{"compound": "Pb₃HfSn₂O₉", "space_group": "Cmmm", "method": "DFT-r2SCAN", "volume of the unit cell (30 atoms) [Å³]": 411.8}
{"compound": "BaCa₃Zn₂", "space_group": "P4mm", "method": "DFT-PBEsol", "volume of the unit cell (6 atoms) [Å³]": 187.7, "volume per atom [Å³]": 31.28}
{"compound": "Hf₂MoMn₃", "space_group": "R-3m", "method": "optB86b-vdW", "volume of the unit cell (hexagonal axes, Z = 3) [Å³]": 267.7, "volume per atom [Å³]": 14.87}
{"compound": "W2Se3S", "space_group": "P63/mmc", "method": "r2SCAN+rVV10", "volume of the unit cell [Å³]": 481.4, "number of atoms in the cell": 24}